Computed values

r2SCAN+rVV10 with HSE06 band edges gives the AlB2-type YSi₂ (112̄0)/SiO₂ (001) (I4̄2d) interface (remark: this method failed a lab check: a barrier's change between two metals on one substrate) an electron injection barrier of 2.68 eV and a hole injection barrier of 5.15 eV.
r2SCAN with HSE06 band edges predicts that Tm in contact with AlGaN₂ (101̄0) (remark: this method failed its lab check; 4f levels left out) has an electron injection barrier of 1.12 eV and a hole injection barrier of 3.07 eV.
r2SCAN+rVV10 with HSE06 band edges predicts that the antiperovskite Ti₃InN (110)/hexagonal MoS₂ (0001) interface (remark: this method failed a lab check: a barrier's change between two metals on one substrate) has an electron injection barrier of 0.71 eV and a hole injection barrier of 0.74 eV.
r2SCAN with HSE06 band edges predicts that LaSn₃ in contact with diamond (110) (remark: this method failed its lab check) has an electron injection barrier of 3.95 eV and a hole injection barrier of 1.35 eV.
r2SCAN+rVV10 with HSE06 band edges gives the hexagonal AuSn (0001)/orthorhombic CsO (010) interface (remark: this method failed a lab check: a barrier's change between two metals on one substrate) an electron injection barrier of 2.38 eV and a hole injection barrier of 0.84 eV.
r2SCAN+rVV10 with HSE06 band edges gives the monoclinic Ti₈Se₃ (001)/cubic AlP (110) interface (remark: this method failed a lab check: a barrier's change between two metals on one substrate) an electron injection barrier of 0.67 eV and a hole injection barrier of 1.60 eV.
r2SCAN+rVV10 with HSE06 band edges gives the orthorhombic PtGe (011)/trigonal Pr₂O₃ (011̄1) interface (remark: this method failed a lab check: a barrier's change between two metals on one substrate; 4f levels left out) an electron injection barrier of 2.21 eV and a hole injection barrier of 2.98 eV.
r2SCAN with hybrid band edges predicts that the Ge₀.₉Y₀.₁O₁.₉₅/GaN interface (remark: a learned potential made the glass; this method failed a lab check: barrier for electrons) has a conduction-band offset ΔEc (Ge₀.₉Y₀.₁O₁.₉₅ relative to GaN) of 0.938 eV.
r2SCAN with HSE06 band edges gives NiSi₂ in contact with CdS (101̄0) (remark: this method failed a lab check: a barrier's change between two contacts on one III–V crystal; this method failed a lab check: a barrier's change between two nitrides or other such compounds on Si or Ge) an electron injection barrier of 0.419 eV and a hole injection barrier of 1.74 eV.
r2SCAN with HSE06 band edges predicts that Hf₅Ge₃ in contact with SiGe (110) has an electron injection barrier of 0.395 eV and a hole injection barrier of 0.640 eV.
r2SCAN with HSE06 band edges gives VPd₂ in contact with Ge (110) (remark: this method failed its lab check) an electron injection barrier of 0.68 eV and a hole injection barrier of -0.02 eV.
r2SCAN with HSE06 band edges gives MoSi₂ in contact with ZnTe (001) (remark: this method failed a lab check: a barrier's change between two contacts on one III–V crystal; this method failed a lab check: a barrier's change between two nitrides or other such compounds on Si or Ge) an electron injection barrier of 1.13 eV and a hole injection barrier of 0.830 eV.
r2SCAN+rVV10 with HSE06 band edges predicts that the L10 MnPt (101)/orthorhombic MgTi₂O₅ (110) interface (remark: this method failed a lab check: a barrier's change between two metals on one substrate) has an electron injection barrier of 0.61 eV and a hole injection barrier of 3.84 eV.
r2SCAN with HSE06 band edges gives IrSi in contact with SiGe (110) an electron injection barrier of 0.78 eV and a hole injection barrier of 0.25 eV.
r2SCAN+rVV10 with HSE06 band edges gives the fcc Cu (111)/orthorhombic CaNb₂O₄ (011) interface (remark: this method failed a lab check: a barrier's change between two metals on one substrate) an electron injection barrier of 1.75 eV and a hole injection barrier of 0.34 eV.
r2SCAN+rVV10 with HSE06 band edges predicts that the fcc Al (100)/cubic GaAs (100) interface, lattice match 2 (remark: this method failed a lab check: a barrier's change between two metals on one substrate) has an electron injection barrier of 1.11 eV and a hole injection barrier of 0.196 eV. Measurements on Al on GaAs find a Schottky barrier for electrons of 0.8 eV (n-type) and a Schottky barrier for holes of 0.63 eV (298 K, vacuum-cleaved surface, capacitance intercept).
r2SCAN with HSE06 band edges gives LaIr₂ in contact with GaN (0001) (remark: this method failed its lab check) an electron injection barrier of 0.34 eV and a hole injection barrier of 2.81 eV.
r2SCAN with HSE06 band edges gives WSi2 on InGaAs2(001) (remark: this method failed a lab check: a barrier's change between two contacts on one III–V crystal; this method failed a lab check: a barrier's change between two nitrides or other such compounds on Si or Ge) an electron injection barrier of -0.0250 eV and a hole injection barrier of 0.544 eV.
r2SCAN with HSE06 band edges predicts that Cr on AlN(10-10) (remark: this method failed its lab check) has an electron injection barrier of 2.43 eV and a hole injection barrier of 3.18 eV.
r2SCAN with HSE06 band edges predicts that IrSn₂ in contact with Si (110) (remark: this method failed its lab check) has an electron injection barrier of 0.63 eV and a hole injection barrier of 0.49 eV.
r2SCAN+rVV10 with HSE06 band edges predicts that the body-centered tetragonal In (101)/tetragonal BaMoO₄ (001) interface (remark: this method failed a lab check: a barrier's change between two metals on one substrate) has an electron injection barrier of 0.925 eV and a hole injection barrier of 4.60 eV.
r2SCAN+rVV10 with HSE06 band edges predicts that the body-centered tetragonal In (101)/tetragonal CuInSe₂ (101) interface (remark: this method failed a lab check: a barrier's change between two metals on one substrate) has an electron injection barrier of -0.0227 eV and a hole injection barrier of 0.764 eV. When In on CuInSe2 is measured, the Schottky barrier for holes is 0.62 eV (effective, I/V).
r2SCAN+rVV10 with HSE06 band edges gives Pnma NiSi(001) on P63/mmc CaIn2P2(0001) (remark: this method failed a lab check: a barrier's change between two metals on one substrate) an electron injection barrier of 1.14 eV and a hole injection barrier of 0.00 eV.
r2SCAN with HSE06 band edges predicts that Ca₂N in contact with 3C-SiC (100) (remark: this method failed its lab check) has an electron injection barrier of 0.56 eV and a hole injection barrier of 1.66 eV.
hybrid DFT (HSE06) predicts that hydrogen in an interstitial site at the Si(110)/C49-TiSi₂(021) interface (1.19×10¹⁴/cm²) (remark: an idealized interface; the same calculation in r2SCAN failed its lab check) has an electron SBH of 0.45 eV and a valence-band Schottky barrier of 0.70 eV.
hybrid DFT (HSE06) predicts that Cl in an interstitial site at the interface between TiSi(001) and the Si(111) substrate (1.95×10¹⁴/cm²) (remark: another sort of site lies lower; an idealized interface; the same calculation in r2SCAN failed its lab check) has an electron SBH of 0.14 eV and a valence-band Schottky barrier of 1.01 eV.
r2SCAN+rVV10 with HSE06 band edges gives the bcc Ta (110)/rhombohedral RbNdO₂ (0001) interface (remark: this method failed a lab check: a barrier's change between two metals on one substrate; 4f levels left out) an electron injection barrier of 4.06 eV and a hole injection barrier of 0.73 eV.
r2SCAN with HSE06 band edges gives TiSi in contact with Si (100), with Ga segregated at the interface (remark: this method failed its lab check) an electron injection barrier of 0.56 eV and a hole injection barrier of 0.56 eV.
r2SCAN+rVV10 with HSE06 band edges gives the cubic ScS (100)/tetragonal SnO₂ (100) interface (remark: this method failed a lab check: a barrier's change between two metals on one substrate) an electron injection barrier of -0.52 eV and a hole injection barrier of 3.37 eV.
r2SCAN+rVV10 with HSE06 band edges gives the α-Ga (111)/rhombohedral B₆As (011̄2) interface (remark: this method failed a lab check: a barrier's change between two metals on one substrate) an electron injection barrier of 1.72 eV and a hole injection barrier of 1.67 eV.
r2SCAN+rVV10 with HSE06 band edges gives the hexagonal Mo₂GaC (0001)/tetragonal ZnSnP₂ (110) interface (remark: this method failed a lab check: a barrier's change between two metals on one substrate) an electron injection barrier of 0.644 eV and a hole injection barrier of 1.07 eV.
r2SCAN+rVV10 with HSE06 band edges gives the fcc Cu (110)/orthorhombic Ag₂GeS₃ (100) interface (remark: this method failed a lab check: a barrier's change between two metals on one substrate) an electron injection barrier of 0.56 eV and a hole injection barrier of 1.06 eV.